r2SCAN predicts that monoclinic TlCr3V2S8 [Cm, no. 8] has an energy above hull of 0.0 meV/atom, a cohesive energy of 4.33 eV/atom, a density of 4.60 g/cm³ and a formation energy with spin-orbit coupling of -1.066 eV/atom.

r2SCAN gives triclinic Ba6Cu11F34 [P-1, no. 2] an energy above hull of 0.0 meV/atom, a cohesive energy of 4.36 eV/atom and a density of 5.21 g/cm³.

r2SCAN gives Na4SnO4 [Cmcm] an energy above hull of 50 meV/atom, a cohesive energy of 3.79 eV/atom, a density of 3.41 g/cm³ and a formation energy with spin-orbit coupling of -1.684 eV/atom.

r2SCAN+U predicts that orthorhombic Cr5O12 [Pbcn, no. 60] has an energy above hull of 15 meV/atom and a density of 3.71 g/cm³.

r2SCAN+rVV10 gives monoclinic CsHgZnCl5 [C2/c, no. 15] an energy above hull of 38 meV/atom, a cohesive energy of 2.67 eV/atom, a density of 4.09 g/cm³ and a formation energy with spin-orbit coupling of -1.443 eV/atom.

r2SCAN+rVV10 predicts that triclinic C5H4BaN2O5 [P-1, no. 2] has an energy above hull of 152 meV/atom, a cohesive energy of 5.34 eV/atom and a density of 2.85 g/cm³.

r2SCAN+rVV10 gives Al2AmSe4 [Cccm] (remark: One compound that might be among its lowest competing phases, Al5Am9Se21 (structure by analogy, space group R3, with 70 atoms in its primitive cell), went uncalculated, so the energy above the hull may be too low) an energy above hull of 0.0 meV/atom.

r2SCAN+rVV10 predicts that triclinic C4H8Br2CdO4Pb2 [P-1, no. 2] has an energy above hull of 157 meV/atom, a cohesive energy of 4.04 eV/atom, a density of 4.67 g/cm³ and a formation energy with spin-orbit coupling of -0.616 eV/atom.

r2SCAN+rVV10 predicts that orthorhombic Ba2ZrSeS3 [Immm, no. 71] has an energy above hull of 77 meV/atom, a cohesive energy of 5.35 eV/atom and a density of 4.45 g/cm³.

r2SCAN gives Ba2AcNpO6 [P21/c] an energy above hull of 6 meV/atom, a cohesive energy of 6.25 eV/atom, a density of 7.66 g/cm³ and a formation energy with spin-orbit coupling of -3.368 eV/atom.

r2SCAN+U gives monoclinic SrCoRuO5 [C2/c, no. 15] an energy above hull of 37 meV/atom and a density of 5.29 g/cm³.

r2SCAN+rVV10 predicts that monoclinic Cs2PuI4Cl2 [C2/m, no. 12] has an energy above hull of 20 meV/atom, a cohesive energy of 3.28 eV/atom, a density of 4.92 g/cm³ and a formation energy with spin-orbit coupling of -1.766 eV/atom.

r2SCAN predicts that Ac2Ge2O7 [P1] has an energy above hull of 0.0 meV/atom, a cohesive energy of 5.97 eV/atom, a density of 7.00 g/cm³ and a formation energy with spin-orbit coupling of -2.813 eV/atom.

r2SCAN+rVV10 gives monoclinic Cs2Sc2USe6 [C2/m, no. 12] an energy above hull of 0.0 meV/atom, a cohesive energy of 4.73 eV/atom, a density of 5.01 g/cm³ and a formation energy with spin-orbit coupling of -1.799 eV/atom.

r2SCAN+rVV10 predicts that triclinic C8H8N2O3 [P-1, no. 2] has an energy above hull of 156 meV/atom, a cohesive energy of 5.07 eV/atom and a density of 1.57 g/cm³.

r2SCAN+rVV10 predicts that monoclinic Cs2KAcCl6 [P21/c, no. 14] has an energy above hull of 46 meV/atom, a cohesive energy of 3.97 eV/atom, a density of 3.34 g/cm³ and a formation energy with spin-orbit coupling of -2.553 eV/atom.